Computed values

DFT-r2SCAN predicts that Pd5Zn2As (Pbam) has a plasma frequency of 3.35 eV, a v_F,rms of 4.30 ×10⁵ m/s, an interconnect figure of merit ρλ of 20.4 ×10⁻¹⁶ Ω m², a lowest Drude plasma frequency of 2.70 eV, a largest principal plasma frequency of 3.90 eV and a resistivity–mean free path product along the best axis of 16.0 ×10⁻¹⁶ Ω m².